First-principles data

Q: What does r²SCAN+U+rVV10 give for InCrSn₂Cl₈ (space group P1̄)?
A: The mean Bader basin volume (In) is 30.7 Å³, the mean Bader basin volume (Cr) is 9.1 Å³, the mean Bader basin volume (Sn) is 23.7 Å³ and the mean Bader basin volume (Cl) is 28.5 Å³.

Task: estimate the r2SCAN result for PtCuAg₂ (space group P4mm).
Answer: mean Bader basin volume (Pt) 17.7 Å³, mean Bader basin volume (Cu) 11.1 Å³ and mean Bader basin volume (Ag) 16.2 Å³